First-principles data

DFT-r2SCAN predicts that MnCo5Al6 (Cmmm, No. 65) has a formation enthalpy of -0.47 eV atom⁻¹.

DFT-HSE06 predicts that W6RhNi (Pm-3, No. 200) has a formation enthalpy of 0.20 eV atom⁻¹.

r²SCAN+rVV10 gives Tl2CuNbS4 (Fddd) a formation enthalpy of -0.75 eV atom⁻¹.

DFT-HSE06 gives Cu2AuIn (P4/mmm) (remark: doubtful: it includes the strain energy of another functional's geometry) a formation enthalpy of -0.12 eV atom⁻¹.

DFT-r2SCAN predicts that HfTiFe2 (Fm-3m, No. 225) has a formation enthalpy of -0.14 eV atom⁻¹.

r²SCAN+rVV10 predicts that Cs5I4F (I4, No. 79) has a formation enthalpy of -1.94 eV atom⁻¹.

DFT-r2SCAN predicts that Sc2AgCu (Cmcm) has a formation enthalpy of -0.27 eV atom⁻¹.

DFT-r2SCAN gives YMgNi2In4 (Amm2) a formation enthalpy of -0.36 eV atom⁻¹.

DFT-r2SCAN gives SrZn2O3 (Immm, No. 71) a formation enthalpy of -2.06 eV atom⁻¹.

BEEF-vdW gives Ti3SSe3Te2 (P3m1, No. 156) a formation enthalpy of -1.00 eV atom⁻¹.

DFT-HSE06 gives Ni3Pd (I4/mmm) a formation enthalpy of -0.14 eV atom⁻¹.

DFT-r2SCAN gives CuAgAu (P2_1/m, No. 11) a formation enthalpy of -0.02 eV atom⁻¹.

r²SCAN+rVV10 predicts that C8H8CuN2O6 (P2_1/c, No. 14) has a formation enthalpy of -0.47 eV atom⁻¹.

DFT-r2SCAN gives Nb2SeS (P-6m2, No. 187) a formation enthalpy of -0.87 eV atom⁻¹.

r²SCAN+rVV10 gives SrCa2ZnN (P4/mmm, No. 123) a formation enthalpy of -0.55 eV atom⁻¹.

MS2 predicts that Cu4Pt (C2/m, No. 12) (remark: doubtful: it includes the strain energy of another functional's geometry) has a formation enthalpy of -0.08 eV atom⁻¹.

DFT-r2SCAN predicts that Ru2CoNi2Al3 (R3m, No. 160) has a formation enthalpy of -0.51 eV atom⁻¹.

PBEsol+SOC predicts that WGaCl6 (F-43m, No. 216) has a formation enthalpy of -0.83 eV atom⁻¹.

DFT-r2SCAN gives Ac2AuIrO8 (P-1, No. 2) a formation enthalpy of -1.86 eV atom⁻¹.

r²SCAN-L gives MoCu2 (Fd-3m, No. 227) a formation enthalpy of 0.21 eV atom⁻¹.

DFT-r2SCAN predicts that Hf2Ge (I4/mcm, No. 140) has a formation enthalpy of -0.72 eV atom⁻¹.

DFT-r2SCAN predicts that BaTaS3 (P6_3/mmc, No. 194) has a formation enthalpy of -1.75 eV atom⁻¹.

DFT-HSE06 gives PtPd2Al (I4/mcm, No. 140) a formation enthalpy of -0.81 eV atom⁻¹.

DFT-r2SCAN predicts that AuRhTeO6 (P-31c) has a formation enthalpy of -0.65 eV atom⁻¹.